cubic zinc sulfide (ZnS) (Pm3̄m) by rSCAN => conventional cell volume (Z = 1) 31.89 Å³, volume per atom 15.94 Å³
tetragonal Sr-Ir-In compound SrIr₂In₂ (I4/mmm) by DFT-r2SCAN => volume of the unit cell (10 atoms) 225.5 Å³
triclinic Sn₂₈O₄₁Se (P1) by rev-vdW-DF2 => volume of the conventional unit cell (Z = 1) 1242 Å³
M'-LuTaO4 (P2/c) by SevenNet-l3i5 (machine-learned potential) => cell volume V 151.2 Å³, number of formula units Z 2, volume per atom 12.60 Å³
hexagonal Ag-Au-Al compound AgAu₄Al (P6̄m2) by DFT-PBEsol => volume of the conventional unit cell 101.2 Å³, number of formula units Z 1
kotoite-type magnesium orthoborate by DFT-PBE => unit-cell volume 211.0 Å³, number of formula units Z 2
orthorhombic MoSeTe (Pnnm) by PET-MAD-S 1.6+D3(BJ) (machine-learned potential) => unit cell volume (Z = 4) 275.0 Å³
ZnAl2S4 (R-3m) by MACE-MPA-0+D3(BJ) (machine-learned potential) => unit cell volume (hexagonal axes) 426.8 Å³, number of formula units Z 3